{"compound": "bismuth indium sulfide (Bi₃InS₆)", "space_group": "P2₁/m", "method": "r²SCAN+rVV10", "volume of the unit cell (Z = 2) [Å³]": 506.8}
{"compound": "cesium cadmium tin selenide (Cs₂Cd₅SnSe₈)", "space_group": "C2/c", "method": "DFT-r2SCAN", "volume of the unit cell [Å³]": 4200, "number of atoms in the cell": 128}